Calculated properties

CaScTaPt2 (I-4m2) | r2SCAN | intrinsic resistivity at 300 K: 32 μΩ-cm
1T-NiTe2 | PBEsol | intrinsic resistivity at 300 K: 18 μΩ-cm
Mg3Y3ZnSi2 (P-62m) | PBEsol | intrinsic resistivity at 300 K: 64 μΩ-cm
Nb3Te4 (P6_3/m) | r2SCAN | intrinsic resistivity at 300 K: 460 μΩ-cm
LiNb2O5 (Cmcm) | r2SCAN | intrinsic resistivity at 300 K: 76 μΩ-cm
AlCaGe2Y (Pnma) | r2SCAN | intrinsic resistivity at 300 K: 31 μΩ-cm
GaPtW6 (Pm-3) | r2SCAN | intrinsic resistivity at 300 K: 42 μΩ-cm
InPt2Sc (P6_3/mmc) | PBEsol | intrinsic resistivity at 300 K: 24 μΩ-cm